hexagonal Co2Al5 (space group P6_3/mmc)
functional: OFR2
cell volume: 376.0 Å³
number of formula units Z: 4

YSc2Sb3 (space group I4/mmm)
functional: PBEsol
volume of the unit cell: 311.4 Å³
number of formula units Z: 2
volume per atom: 25.95 Å³

orthorhombic Ta2NbAlCN3 (space group Pmm2)
functional: MACE-MPA-0 (machine-learned potential)
unit cell volume: 84.86 Å³
number of atoms in the cell: 8
volume per atom: 10.61 Å³

orthorhombic RbNaTa2O6 (space group Amm2)
functional: SevenNet-0 (machine-learned potential)
cell volume V: 262.4 Å³
number of formula units Z: 2

Y3Lu5O4 (space group C2)
functional: r2SCAN
volume of the conventional unit cell (24 atoms): 454.3 Å³

orthorhombic Gd3Pd3CdSn2 (space group Amm2)
functional: PET-OMat-S (machine-learned potential)
cell volume V: 407.1 Å³
number of atoms in the cell: 18
volume per atom: 22.62 Å³

rhombohedral Hg2Zn4S5Se (space group R3m)
functional: PET-MAD-S 1.6 (machine-learned potential)
unit-cell volume (hexagonal axes): 797.3 Å³
number of formula units Z: 3

cubic LiPd2Sn (space group Fm-3m)
functional: PBEsol
conventional cell volume: 244.5 Å³
number of atoms in the cell: 16
volume per atom: 15.28 Å³

1T-tin diselenide
functional: rev-vdW-DF2
conventional cell volume (Z = 1): 78.81 Å³

tetragonal Th3AlC3 (space group P4/mmm)
functional: r2SCAN
unit cell volume: 133.2 Å³
number of atoms in the cell: 7

BN (space group Fm-3m)
functional: AM05
volume of the unit cell (Z = 4): 42.06 Å³
volume per atom: 5.258 Å³

α-cristobalite-like carbon dioxide
functional: r2SCAN
unit cell volume: 90.47 Å³
number of atoms in the cell: 12
volume per atom: 7.540 Å³

MoGeSi (space group P4/nmm)
functional: PET-OMat-S (machine-learned potential)
unit cell volume (Z = 2): 86.93 Å³
volume per atom: 14.49 Å³

CsZr2N3 (space group P63/mmc)
functional: r2SCAN
unit cell volume: 187.7 Å³
number of formula units Z: 2
volume per atom: 15.64 Å³

monoclinic CsPa3O2N4 (space group P2_1/c)
functional: r2SCAN+rVV10
volume of the unit cell: 634.4 Å³
number of formula units Z: 4

olivine-type cadmium orthogermanate
functional: r2SCAN
conventional cell volume (28 atoms): 385.0 Å³

hexagonal NiFe (space group P-6m2)
functional: PET-OMat-S (machine-learned potential)
cell volume (2 atoms): 20.76 Å³

tetragonal Cs2GeBr4ClI (space group I4mm)
functional: PET-OMat-S (machine-learned potential)
volume of the unit cell: 704.5 Å³
number of formula units Z: 2

monoclinic RhAs2 (rhodium diarsenide) (space group P2_1/c)
functional: r2SCANh
volume of the unit cell (12 atoms): 207.0 Å³

monoclinic FeNiSi2 (space group P2_1)
functional: PBE
conventional cell volume (Z = 2): 88.96 Å³

rhombohedral ZnAlPSe (space group R3m)
functional: r2SCAN+SOC
unit-cell volume (hexagonal axes): 257.8 Å³
number of formula units Z: 3
volume per atom: 21.48 Å³

monoclinic La8As3Se4 (space group C2/m)
functional: r2SCAN+rVV10
cell volume V: 904.8 Å³
number of formula units Z: 2
volume per atom: 30.16 Å³

Ta3Cr2Mo4 (space group P-3m1)
functional: HSE06
unit cell volume: 137.7 Å³
number of formula units Z: 1
volume per atom: 15.30 Å³

tetragonal LaRhGa (space group P4/nmm)
functional: PET-MAD-S 1.6 (machine-learned potential)
volume of the unit cell (Z = 2): 136.7 Å³

B2 VMn
functional: CHGNet 0.3.0 (machine-learned potential)
cell volume (2 atoms): 23.85 Å³
volume per atom: 11.92 Å³

trigonal Li2HfCl6 (lithium hafnium chloride) (space group P-31m)
functional: HSE06+D3
conventional cell volume (Z = 1): 185.8 Å³

Si5C (space group I-4m2)
functional: r2SCAN
volume of the conventional unit cell (12 atoms): 197.8 Å³

orthorhombic Mn2Bi2Rh2O9 (space group Pbam)
functional: PBE+U
volume of the conventional unit cell (Z = 2): 417.6 Å³

cubic GaAg3 (space group Pm-3m)
functional: PET-MAD-S 1.6 (machine-learned potential)
unit cell volume (Z = 1): 68.12 Å³

Sc2Ni2Ge3 (space group Cmcm)
functional: PBEsol
cell volume V: 432.0 Å³
number of atoms in the cell: 28

Cu2Ga2STe3 (space group C2)
functional: PBEsol
volume of the conventional unit cell: 390.8 Å³
number of formula units Z: 2

monoclinic Ba2Pd2Ag (space group C2/c)
functional: MACE-MPA-0 (machine-learned potential)
unit-cell volume (20 atoms): 556.9 Å³
volume per atom: 27.85 Å³